{"formula": "Na₃Tl₃ZnBr₈", "sg": "No. 166", "xc": "r2SCAN+rVV10", "unit cell volume (hexagonal axes, 45 atoms) [Å³]": 1405}
{"formula": "Na₂HgSe₂", "sg": "No. 139", "xc": "r²SCAN", "unit cell volume (10 atoms) [Å³]": 294.4}
{"formula": "Sr₂H₃NO₆", "sg": "No. 189", "xc": "PBE", "unit cell volume (12 atoms) [Å³]": 139.8}
{"formula": "Ru₈N₅", "sg": "No. 123", "xc": "PBEsol", "unit cell volume (Z = 1) [Å³]": 139.4, "volume per atom [Å³]": 10.72}
{"formula": "NbMo", "sg": "No. 221", "xc": "r²SCAN", "unit cell volume [Å³]": 33.37, "number of formula units Z": 1}
{"formula": "2H-PbI2", "sg": "P-3m1", "xc": "rev-vdW-DF2", "unit cell volume [Å³]": 127.0, "number of atoms in the cell": 3, "volume per atom [Å³]": 42.35}
{"formula": "Zr₃Al₂N", "sg": "No. 213", "xc": "r²SCAN", "unit cell volume [Å³]": 402.7, "number of atoms in the cell": 24, "volume per atom [Å³]": 16.78}
{"formula": "K₃BP₂", "sg": "No. 136", "xc": "PBE", "unit cell volume [Å³]": 389.2, "number of formula units Z": 2, "volume per atom [Å³]": 32.43}
{"formula": "NaMnCrBr₆", "sg": "No. 146", "xc": "r2SCAN+U", "unit cell volume (hexagonal axes) [Å³]": 731.4, "number of atoms in the cell": 27}
{"formula": "SrO (strontium oxide)", "sg": "No. 194", "xc": "HSE06", "unit cell volume (Z = 2) [Å³]": 67.84}
{"formula": "Hf₅Zn₄Al", "sg": "No. 123", "xc": "r²SCAN", "unit cell volume [Å³]": 178.3, "number of formula units Z": 1, "volume per atom [Å³]": 17.83}
{"formula": "fcc neptunium dihydride", "xc": "CHGNet 0.3.0 (machine-learned potential)", "remark": "not the ground state", "unit cell volume [Å³]": 143.7, "number of formula units Z": 4}
{"formula": "AlSnSe3", "sg": "P-31m", "xc": "rVV10", "unit cell volume (Z = 2) [Å³]": 264.1}
{"formula": "Sc2GaN3", "sg": "P-3m1", "xc": "PBEsol", "unit cell volume [Å³]": 63.58, "number of atoms in the cell": 6, "volume per atom [Å³]": 10.60}
{"formula": "Sn2GeSi", "sg": "P-4m2", "xc": "SevenNet-0 (machine-learned potential)", "unit cell volume [Å³]": 114.9, "number of formula units Z": 1, "volume per atom [Å³]": 28.72}
{"formula": "KZr₂TaON₃", "sg": "No. 160", "xc": "PBEsol", "unit cell volume (hexagonal axes, Z = 3) [Å³]": 301.2}